| crystal | symmetry | theory | result |
|---|---|---|---|
| K3NaCu4S4 | C2/m | r2SCAN | cell volume V 495.0 Å³; number of formula units Z 2 |
| Tm2Ni2Cd3 | Cmmm | r2SCAN | volume of the conventional unit cell (Z = 2) 276.8 Å³ |
| fluorite-type cobalt disilicide | Fm-3m | revPBE+D3 | conventional cell volume 146.5 Å³; number of atoms in the cell 12 |
| wurtzite GaN | P63mc | PBEsol, at 300 K with vibrations, on the crystal relaxed again in that | unit cell volume 45.88 Å³; number of atoms in the cell 4 |
| MoGeSi | Fdd2 | r²SCAN+rVV10 | cell volume (Z = 8) 338.6 Å³; volume per atom 14.11 Å³ |
| CrNi5Cu2 | I4/mmm | r2SCAN | volume of the conventional unit cell 175.2 Å³; number of formula units Z 2 |
| K3NaTh2O6 | C2/c | r2SCAN | unit cell volume 853.4 Å³; number of formula units Z 4 |
| Li8Ta7VO24 | P1 | r2SCAN | volume of the unit cell 405.6 Å³; number of atoms in the cell 40 |
| GaGe14Sb | F-43m | r2SCAN | cell volume 1512 Å³; number of atoms in the cell 64; volume per atom 23.63 Å³ |
| TaCoSi | Cmcm | PBEsol | unit cell volume 155.8 Å³; number of formula units Z 4 |
| GaAl2As3 | Cmc21 | r²SCAN+rVV10 | cell volume V 543.8 Å³; number of atoms in the cell 24; volume per atom 22.66 Å³ |
| Rb2GaH5 | I4mm | PBEsol | cell volume 279.2 Å³; number of atoms in the cell 16; volume per atom 17.45 Å³ |
| Ti2IrB2 | P4/mbm | r2SCAN | volume of the unit cell (10 atoms) 110.7 Å³ |
| Zn5Ga16Sn3SbAs23 | P1 | r2SCAN | unit-cell volume 1129 Å³; number of formula units Z 1; volume per atom 23.52 Å³ |
| Y2Co2CAl2 | C2/m | PBEsol | unit cell volume (Z = 2) 226.6 Å³; volume per atom 16.18 Å³ |
| MnVO3(AsO4) | P1 | r2SCAN | conventional cell volume (10 atoms) 119.4 Å³; volume per atom 11.94 Å³ |
| ordered Ca3Al2Sb3.75As0.25 | Pm | r2SCAN | unit cell volume 1046 Å³; number of atoms in the cell 36 |
| AgZnAlTe3 | Cm | r2SCAN | unit cell volume 360.6 Å³; number of atoms in the cell 12; volume per atom 30.05 Å³ |
| ordered Zr0.5Ti0.5O2 | Pmmm | r2SCAN | conventional cell volume (12 atoms) 140.7 Å³ |
| niobium dioxide (NbO2) | I4/mmm | PBEsol | volume of the conventional unit cell 319.3 Å³; number of atoms in the cell 24 |
| Rb2Zn5P4 | Cmcm | r2SCAN | unit cell volume 884.8 Å³; number of formula units Z 4 |
| Gd2O3 | Ia-3 | rVV10 | volume of the conventional unit cell (80 atoms) 1291 Å³ |
| LiSrLaHf3O9 | P3m1 | MACE-MPA-0 (machine-learned potential) | volume of the unit cell 211.5 Å³; number of formula units Z 1; volume per atom 14.10 Å³ |
| Lu3Zn2Ga | P4/mmm | r²SCAN+D3(BJ)-ATM | unit cell volume 122.8 Å³; number of formula units Z 1 |